[a dielectric-dependent hybrid with spin–orbit coupling] AgTa0.5Nb0.5O3/PbGeO3 on PbGeO3(001) (remark: this method failed a lab check: barrier for electrons): conduction-band edge of PbGeO3 above that of AgTa0.5Nb0.5O3 = -1.691 eV
[HSE06 with spin–orbit coupling] InP0.75As0.25/GaSb0.5625As0.4375 heterojunction on InP0.75As0.25(001): conduction-band edge of GaSb0.5625As0.4375 above that of InP0.75As0.25 = 0.251 eV, valence-band edge of InP0.75As0.25 above that of GaSb0.5625As0.4375 = -0.710 eV, theoretical energy gap of InP0.75As0.25 = 1.081 eV, theoretical energy gap of GaSb0.5625As0.4375 = 0.623 eV
[HSE06 with spin–orbit coupling] Ge/MgS0.9375Se0.0625 on GaAs(110) (remark: this method failed a lab check: barrier for electrons): conduction-band edge of MgS0.9375Se0.0625 above that of Ge = 0.481 eV
[a dielectric-dependent hybrid with spin–orbit coupling] LaSc0.75Ga0.25O3/Ca0.5Ba0.5SnO3 heterojunction on GdScO3(001) (remark: this method failed a lab check: barrier for electrons): conduction-band edge of Ca0.5Ba0.5SnO3 above that of LaSc0.75Ga0.25O3 = -2.870 eV